formula, space group, case, theory, remark, result
MgScCu2, "P63/mmc, #194", -, SG4, -, "near-Fermi-level density of states (DOS, window half-width ≈ 0.2 eV) 0.752 states/eV per atom"
Rb3Hg2Br7, "Cmmm, #65", -, r2SCAN+rVV10, -, E_above_hull 55 meV per atom; cohesive energy per atom 2.44 eV atom⁻¹; D_calc 4.89 g/cm³; ΔEf with SOC -1.237 eV atom⁻¹
Zr2CuGeSi3, Cmcm, -, DFT-r2SCAN, -, shear modulus G 94.6 GPa; Young's modulus E 229 GPa; Poisson's ratio 0.21; D_calc 5.86 g/cm³; K 131 GPa; elastic anisotropy (universal index) 0.30
Mg3MnTe4, Pmn21, -, r2SCAN+rVV10 and HSE06, signs depend on the cell's orientation, piezoelectric charge coefficient d15 8.9 pC/N; piezoelectric charge coefficient d24 8.8 pC/N; piezoelectric charge coefficient d31 3.4 pC/N; piezoelectric charge coefficient d32 3.4 pC/N; piezoelectric charge coefficient d33 -6.6 pC/N
SrLaAgAl, "F-43m, #216", -, r2SCAN-L, -, "near-Fermi-level density of states (DOS, window half-width ≈ 0.2 eV) 0.758 states/eV per atom; average Fermi velocity 3.834 10⁵ m/s"
CaZnOS, "Cmc21, #36", 600 K, DFT-r2SCAN, -, median mean free path of heat-carrying phonons 17 nm; median group velocity of heat-carrying phonons 2.8 km s⁻¹; median lifetime of heat-carrying phonons 6.0 ps
HfTe, "P-6m2, #187", -, SCAN, -, E_f -0.71 eV atom⁻¹
Hf3Ni, "P4/mmm, #123", -, MACE-MPA-0 (machine-learned potential), -, bulk modulus B 114 GPa
RbAs2S4, "P-1, #2", -, r2SCAN+rVV10, -, avg. Bader vol. (Rb) 26.3 Å³; avg. Bader vol. (As) 19.9 Å³; avg. Bader vol. (S) 27.0 Å³
NbO2, "P21/c, #14", -, DFT-r2SCAN, -, average Nb Bader charge 2.46 e; average O Bader charge -1.23 e
YHfF7, P21, -, r2SCAN + spin-orbit coupling, -, spin splitting of the valence band 1 meV; spin-splitting energy ΔE (CB) 14 meV; spin-splitting coefficient αCB 0.08 eV Å
ZrPdZn, "Immm, #71", -, DFT-r2SCAN, -, electric field gradient (EFG) Vzz at zirconium nuclei 8.69 ×10²¹ V/m²; η of the EFG at Zr 0.18; unsigned quadrupole coupling constant (QCC) of Zr 37.0 MHz; highest Zr NQR frequency 11.0 MHz; electric field gradient (EFG) Vzz at palladium nuclei 9.47 ×10²¹ V/m²; η of the EFG at Pd 0.23
AgCuHgGeS4, I-4, "Sr on Ag's site, in the growth that favours it most", r2SCAN with HSE06 band edges, -, formation energy (EF = Eg/2) 1.33 eV
HfZrO, "P21/c, #14", -, DFT-r2SCAN, -, electric field gradient (EFG) Vzz at hafnium nuclei 5.28 ×10²¹ V/m²; η of the EFG at Hf 0.68; unsigned quadrupole coupling constant (QCC) of Hf 430 MHz; highest Hf NQR frequency 87.6 MHz; electric field gradient (EFG) Vzz at zirconium nuclei 3.37 ×10²¹ V/m²; η of the EFG at Zr 0.67
RuPSe, P21/c, holes, HSE06 + spin-orbit coupling, -, maximum PF/τ at 300 K 4.8 ×10¹⁰ W/(m K² s); maximum PF/τ at 600 K 15 ×10¹⁰ W/(m K² s); maximum PF/τ at 900 K 32 ×10¹⁰ W/(m K² s)
Mg2PdIn5, "Cmcm, #63", -, DFT-r2SCAN, -, electronic density of states at the Fermi level N(EF) 0.33 per eV per atom
PbTi8Si15O48, P1, -, r2SCANh, -, net magnetic moment μ 0.00 μ_B/atom
Cd on Ga2AsP(001), -, -, r2SCAN with HSE06 band edges, this method failed a lab check: a barrier's change between two contacts on one III–V crystal; this method failed a lab check: a barrier's change between two nitrides or other such compounds on Si or Ge, electron barrier height 1.43 eV; hole barrier height 0.38 eV
TeO3, Pnma, -, DFT-r2SCAN, -, hydrostatic pressure coefficient of the energy gap 56.0 meV/GPa; theoretical ∂Eg/∂(ln V) -6.51 eV; theoretical derivative of the smallest direct gap with respect to ln V -7.61 eV; K 116 GPa
Li3Ni4FeO8, P-1, -, r2SCAN+U shifted to the HSE06 gap, -, zero-frequency electronic refractive index 2.33; optical permittivity ε_opt 5.42; optical constant n at 589 nm 2.67; birefringence Δn at long wavelengths 0.211; birefringence at 589 nm 0.273; direct absorption edge (α = 1 μm⁻¹) 2.24 eV
NbPd6Au (101), "P4/mmm, #123", "terminated by half a plane of PdAu, with 2 Pd beneath", DFT-r2SCAN, -, perpendicular relaxation of the outermost gold atoms away from the slab's central plane -0.14 Å; perpendicular relaxation of the outermost palladium atoms away from the slab's central plane -0.10 Å
Y3Au2In, "P4/mmm, #123", -2% equibiaxial strain in (100), DFT-HSE06, -, "near-Fermi-level density of states (DOS, window half-width ≈ 0.2 eV) 0.469 states/eV per atom; strain energy 9.926 meV per atom; average of the two in-plane principal stresses (tension taken as positive) -2.949 GPa"
Ba2SrAg, "P212121, #19", -, DFT-r2SCAN, -, electric field gradient (EFG) Vzz at strontium nuclei -3.18 ×10²¹ V/m²; η of the EFG at Sr 0.48; unsigned quadrupole coupling constant (QCC) of Sr 23.4 MHz; highest Sr NQR frequency 3.83 MHz; electric field gradient (EFG) Vzz at silver nuclei 3.71 ×10²¹ V/m²; η of the EFG at Ag 0.99
AlCm3TiS7, "P63, #173", -, DFT-r2SCAN, -, magnitude of the Cm spin magnetic moment with spin-orbit coupling 6.51 μB; absolute local spin moment on Ti including SOC 1.20 μB; total spin moment (SOC included) 4.84 μB per formula unit